Nb8Au in I4/mmm, +2% isotropic strain within the (001) plane | HSE06 | N(E) within ~0.2 eV of E_F: 0.689 states/eV per atom | strain energy E_s: 11.13 meV per atom | average of the two in-plane principal stresses (tension taken as positive): 4.811 GPa
Ni5SnSe2 in I4/mmm | r²SCAN+rVV10 | volume per atom: 15 Å^3/atom
AgSO3F in C2/m | r²SCAN+rVV10 | calculated bandgap energy: 3.1 eV
C15H11Cl2NO4 in P-1 | r²SCAN+rVV10 shifted to the HSE06 gap | refractive index at 589 nm for light polarized at 29° to a: 1.68 | index of refraction at 589 nm for light polarized 31° from the c-axis: 1.83 | n(589 nm) at 11° from the b axis: 1.98